Calculated properties

| compound | symmetry | method | unit cell volume (24 atoms) [Å³] |
|---|---|---|---|
| NiSe2 | Pnma | r2SCAN+rVV10 | 438.0 |